First-principles data

1. hexagonal Al6 Cu1 Pt1 in #187: PET-OMat-S (machine-learned potential) lowest optical phonon at the zone centre (negative if imaginary) -197.3 cm⁻¹